Simulation summary

With DFT-r2SCAN, we obtain for a (111) slab of Al3Fe [P4_2/mnm] (top layer a half layer of Al, then Al, from the bulk band edges) a valence band maximum below the vacuum level of 4.42 eV.